Simulation summary

Ba₂Sc₂O₅ (P4/mmm) was studied in PBEsol, where its conventional cell volume equals 138.4 Å³, its number of formula units Z equals 1 and its volume per atom equals 15.38 Å³.
Within HSEsol, PbCu2S2 (I4/mmm) is found to have a conventional cell volume (Z = 2) of 173.7 Å³.
Within PET-OMat-S (machine-learned potential), Zr₃Ni₄Si₄ (Immm) is found to have a conventional cell volume of 315.8 Å³ and a number of formula units Z of 2.
Within PBE, In₂GaAlSb₄ (R3m) is found to have a conventional cell volume (hexagonal axes) of 798.1 Å³ and a number of formula units Z of 3.
BaMnO2 (P3121) was studied in SevenNet-0 (machine-learned potential), where its conventional cell volume equals 223.2 Å³ and its number of formula units Z equals 3.
BaAuZn (Cmcm) was studied in PBEsol, where its conventional cell volume equals 319.9 Å³ and its number of formula units Z equals 4.
Within r²SCAN, Au₂GaAl₃ (P-4m2) is found to have a conventional cell volume of 108.9 Å³, a number of formula units Z of 1 and a volume per atom of 18.15 Å³.
Within r²SCAN, BaSrZr₂O₆ (I-42m) is found to have a conventional cell volume (20 atoms) of 287.8 Å³.